We ran r²SCAN on TaSiO4 (P321) and found that its total magnetic moment is 0.00 μB/formula unit.

We ran r2SCAN+rVV10 on SrPb3YbSnTe6 (P3m1) and found that its magnetic moment per formula unit is 0.00 μB.

When NaCaScF6 (P-3) is calculated with r²SCAN, the total spin moment is 0.00 μB/formula unit.

When Pd5Sb (C2/m) is calculated with r²SCAN, the magnetic moment per formula unit is 0.00 μB.

When ZrNi4Sb (F-43m) is calculated with HSE03, the total spin moment is 1.22 μB/formula unit.

When RbTaO3 (Pm-3m) is calculated with r²SCAN, the magnetic moment per formula unit is 0.00 μB.

When VPd3Cu2 (P4/mmm) is calculated with r²SCAN, the total magnetic moment is 0.00 μB per formula unit.

When C8H14CuO12 (P2_1) is calculated with r2SCAN+rVV10, the magnetic moment is 1.00 μB/formula unit.